compound & symmetry & case & functional & result \\
\hline
Mg3Nb6O11 & P-3m1 & at 300 K & r²SCAN & a-axis lattice thermal conductivity 19 W/m-K; LTC along the b-axis 19 W/m-K; c-axis lattice thermal conductivity 16 W/m-K \\
Sr₃Sc₂Se₆O₁₈ & R3̄c & - & HSE06 & computed Eg^dir 5.50 eV; computed E_gap with SO coupling 5.50 eV \\
GeSb₂Te₄ & R3m & n-type carriers & HSE06+SOC & S at carrier concentration 1e+18 cm⁻³ and T = 600 K 16 μV/K; S at carrier concentration 1e+19 cm⁻³ and T = 600 K -6 μV/K; S at carrier concentration 1e+20 cm⁻³ and T = 600 K -64 μV/K; S at carrier concentration 1e+21 cm⁻³ and T = 600 K -92 μV/K \\
C₂₈H₂₈CdCl₂N₈ & P1̄ & - & r2SCAN+rVV10 & shear modulus 4.4 GPa; tensile modulus 12.1 GPa; Poisson's ratio ν 0.37; calculated density 1.64 g cm⁻³; K 13.9 GPa; universal anisotropy index A^U 7.4 \\